Simulation summary

Calculations on Mo-site Ni in molybdenum(VI) oxide-II (μ_i fixed by the host's decomposition phases) with r2SCAN+rVV10 with HSE06 band edges yield a defect formation energy at mid-gap of 3.72 eV.
Calculations on Rh3Ni3Cu (space group Cm, no. 8) with HSE12s yield a magnetic moment of 0.75 μB per atom.
With HSE06 with r2SCAN's spin-orbit shift, we obtain for the 2D heterostructure In2Se3-oct/BiTeBr a calculated band gap of BiTeBr of 1.41 eV and a calculated band gap of In2Se3-oct of 1.50 eV.
With r2SCAN + spin-orbit coupling, we obtain for n-type carriers in Tl2TiF6 (space group P-3m1, no. 164) (remark: The electrons are so heavy that they may hop rather than move in bands, which the calculation assumes) a Seebeck coefficient (1e+18 cm⁻³ doping, 300 K) of -852 uV/K, a Seebeck coefficient (1e+19 cm⁻³ doping, 300 K) of -654 uV/K, a Seebeck coefficient (1e+20 cm⁻³ doping, 300 K) of -456 uV/K and a Seebeck coefficient (1e+21 cm⁻³ doping, 300 K) of -263 uV/K.
With DFT-r2SCAN, we obtain for Sr4Nb2O9 (space group P63/m, no. 176) a bulk modulus B_0 of 94 GPa.
With rVV10, we obtain for Sn2SSeTe2 (space group P3m1) (-2% biaxial strain in the (0001) plane) a softest optical mode frequency at q = 0 (negative if unstable) of 23.81 cm^-1.
With DFT-r2SCAN, we obtain for W6Mo (space group R-3, no. 148) an enthalpy of formation of 0.00 eV/atom.
Calculations on Cs2RbLaCl6 (space group C2/m) with r2SCAN + spin-orbit coupling yield a spin splitting ΔE_VB of 0.00 meV, a k-linear spin-splitting coefficient of the valence band of 0.00 eV Å, a CB spin splitting of 0.00 meV and a SOC-induced spin-splitting parameter α (conduction band) of 0.00 eV Å.
Calculations on Gd on Zn's site in Zn2SeS (space group P3m1) (site 1a at 0 0 0) with DFT-HSE06 (remark: 4f levels left out) yield a donor level (1+/0) above E_v of 2.63 eV and a donor level (1+/0) below E_c of 0.03 eV.
Calculations on Ga-site Mg in CaGaO(BO3) (space group Ccc2, no. 37) with r2SCAN with HSE06 band edges (remark: further charges may be stable) yield a number of unpaired electrons in the 0 charge state of 1 and a number of unpaired electrons in the -1 charge state of 0.00.
Calculations on Ag2S3 (space group R-3m, no. 166) with r2SCAN+D4 yield a mean atomic volume of 17.6 A^3/atom.
Calculations on the (510) Fe3Sn4 surface (space group C2/m, no. 12) with DFT-r2SCAN yield a surface formation energy of 0.99 J m⁻².
Calculations on Nb2MoIr3Co6 (space group Pmmm) with DFT-PBEsol yield a maximum first-shell Nb–neighbour separation r_max of 2.692 Å.
Calculations on Sn4P3 (tetratin triphosphide) (space group R-3m, no. 166) with DFT-r2SCAN yield an a-axis thermal pressure coefficient at 300 K of 3.0 MPa/K, a temperature derivative of thermal pressure in the b direction at 300 K of 3.0 MPa/K and a c-axis thermal pressure coefficient at 300 K of 2.7 MPa/K.
With DFT-r2SCAN, we obtain for La3Ag3Al2 (space group Cmcm, no. 63) (remark: the magnetic order is undecided) a largest site-resolved magnetic moment of 0.08 μB, a magnetic polarization J of 0.04 T and a magnitude of the spin polarisation P at the Fermi energy of 11 %.
Calculations on Ar_i migration in SnO2 (tin dioxide) (rutile, q = 0) with CCSD(T) embedded in RPA+ (remark: this method missed its lab check) yield a migration energy barrier in the [0 0 1] direction of 0.22 eV.
Calculations on a neutral Li vacancy in LiCaNiF6 (space group P-31c) (Li-rich) with r2SCAN+U yield a change in total magnetic moment of 3 μB.
With DFT-r2SCAN, we obtain for Sr2Au4InSi3 (space group P-4m2, no. 115) a ρλ figure of merit along the worst transport axis of 16.6 ×10⁻¹⁶ Ω m².
With DFT-r2SCAN, we obtain for La2Ga (space group Pnma) an unscreened free-carrier plasma energy ħω_p of 2.12 eV, a lowest of the three principal unscreened plasma energies of 1.72 eV, a ħω of the lowest plasmon of 11.91 eV, a localised surface plasmon Q factor (−ε_1/ε_2) for 633 nm light of 0.14, a solar absorptance of an opaque sample of 37 % and a VLT (10 nm film) of 17 %.
With DFT-r2SCAN, we obtain for PtZn5 (space group Cmmm, no. 65) a 5d-projected electron count per Pt site in the occupied bands of 9.4, a mean energy of the filled platinum 5d states measured from the Fermi level of -3.82 eV, a 3d-projected electron count per Zn site in the occupied bands of 10 and a mean energy of the filled zinc 3d states measured from the Fermi level of -7.98 eV.
Calculations on n-type carriers in SrAg2SiSe4 (space group I222, no. 23) with r2SCAN + spin-orbit coupling (remark: The undoped crystal's own electrons and holes change the coefficient by 10 μV/K or more up to 10¹⁸ per cm³ at 900 K, and the second set's often at heavier doping and lower temperature too. Those values hang on the gap, and on giving electrons and holes the same relaxation time. r2SCAN usually makes a gap too narrow. HSE06 gives these bands a gap of 0.97 eV) yield a maximum S²σ/τ at 300 K for abs(S) ≥ 100 μV/K of 2.1 ×10¹⁰ W/(m K² s), a maximum S²σ/τ at 600 K for abs(S) ≥ 100 μV/K of 6.0 ×10¹⁰ W/(m K² s) and a maximum S²σ/τ at 900 K for abs(S) ≥ 100 μV/K of 19 ×10¹⁰ W/(m K² s).
With r2SCAN+U, we obtain for Ni2FeNbO6 (space group R3, no. 146) (at a temperature of 300 K) a third-order force as a percentage of the second-order force for classical thermal displacements of 16, a 4ph percentage of the scattering rate of heat-carrying modes of 4 and a Wigner coherence term as a percentage of total κ_L of 4.
Calculations on Ce2Ru2Pb (space group Cmmm, no. 65) with DFT-r2SCAN yield an ε″ (interband, 3 eV) of 23 and an ε″ (interband, 5 eV) of 10.
With DFT (LDA), we obtain for YGe2 (space group I41/amd, no. 141) a N(E) within ~0.4 eV of E_F of 0.368 states/eV per atom.